Computed values

We ran perturbation theory (r2SCAN) on SrCuScTe3 [Cmcm] (temperature: 600, bands: hse06, carriers: electrons, doping: 19) and found that its ε_∞ (AMSET input) is 9.9.

When WFeSi [F-43m, cubic] is calculated with perturbation theory (r2SCAN), the ε_∞ (AMSET input) is 25.8.

When antifluorite magnesium germanide (temperature: 600, bands: hse06, carriers: electrons, doping: 19) is calculated with perturbation theory (r2SCAN), the ε_∞ (AMSET input) is 13.0.

When BaZrN2 [P4/nmm, tetragonal] is calculated with perturbation theory (r2SCAN), the ε_∞ (AMSET input) is 6.8.